Calculations on SrRhCd2 (Cmcm) with r²SCAN yield an interband ε2 at 3 eV of 8.2 and an interband ε2 at 5 eV of 3.4.
With r²SCAN, we obtain for Y2Cu2Al (Immm) an interband ε2 at 3 eV of 5.2 and an interband ε2 at 5 eV of 7.1.